Simulation summary

orthorhombic InGa2N3 [Cmc2_1] was studied in r2SCAN meta-GGA, where its total magnetic moment per formula unit equals 0.00 μB. FeCoPtNi [Pmmm] was studied in GGA-PBEsol, where its total magnetic moment per formula unit equals 5.52 μB. Within r2SCAN meta-GGA, monoclinic K3Te7 [C2/m] is found to have a total magnetic moment per formula unit of 0.00 μB. Gd2MgCu2 [P4/mbm] was studied in GGA-PBE, where its total magnetic moment per formula unit equals 0.00 μB. Within r2SCAN meta-GGA, hexagonal YNi2Pt3 [P6/mmm] is found to have a total magnetic moment per formula unit of 0.00 μB. triclinic CuNiGa4S8 [P1] was studied in r2SCAN meta-GGA, where its total magnetic moment per formula unit equals 0.00 μB. Within GGA-PBEsol, trigonal Fe2Co7 [P-31m] (remark: another spin order may be lower) is found to have a total magnetic moment per formula unit of 16.19 μB. PtNi [P213] was studied in HSE06 hybrid DFT (remark: another spin order may be lower), where its total magnetic moment per formula unit equals 1.62 μB. hexagonal Hf2W2C3N [P6_3/mmc] was studied in GGA-PBE, where its total magnetic moment per formula unit equals 0.00 μB. Within r²SCAN+rVV10, monoclinic Ag7Sn3 [P2_1/m] is found to have a total magnetic moment per formula unit of 0.00 μB. Fe2Ru4InGa [P4/mmm] was studied in GGA-PBEsol (remark: another spin order may be lower), where its total magnetic moment per formula unit equals 6.33 μB. orthorhombic Mn2Co3Al [Cmmm] was studied in HSE06 hybrid DFT, where its total magnetic moment per formula unit equals 12.50 μB. Within r2SCAN meta-GGA, cubic Nb6VGa [Pm-3] is found to have a total magnetic moment per formula unit of 1.15 μB. tetragonal YFeCrSi2 [I-4m2] was studied in TASK (remark: other calculations of this phase find no net moment), where its total magnetic moment per formula unit equals 4.05 μB. Cs2KMnF6 [Fm-3m] was studied in optB88-vdW, where its total magnetic moment per formula unit equals 4.0 μB. MgFe2O4 [Imma] was studied in HSE06 hybrid DFT, where its total magnetic moment per formula unit equals 0.00 μB. Within r²SCANh, rhombohedral ZnHf(BO3)2 [R-3] is found to have a total magnetic moment per formula unit of 0.00 μB. monoclinic GeSi3O8 [Cc] was studied in r2SCAN meta-GGA, where its total magnetic moment per formula unit equals 0.00 μB. Within r2SCAN meta-GGA, CuZr2S4 [Fd-3m] is found to have a total magnetic moment per formula unit of 0.00 μB. tetragonal NpCuAsO [P4/nmm] was studied in r2SCAN meta-GGA (remark: another spin order may be lower), where its total magnetic moment per formula unit equals 3.13 μB. Within r²SCAN+U, orthorhombic CrRuO4 [Cmmm] is found to have a total magnetic moment per formula unit of 0.2 μB. Within r²SCAN+rVV10, monoclinic Sr2P2O7 (strontium diphosphate) [C2/c] is found to have a total magnetic moment per formula unit of 0.00 μB. orthorhombic BaGe6 [Cmcm] was studied in r2SCAN meta-GGA, where its total magnetic moment per formula unit equals 0.00 μB. Within r²SCAN+rVV10, Cs2IrI2Cl4 [I4/mmm] is found to have a total magnetic moment per formula unit of 1.00 μB.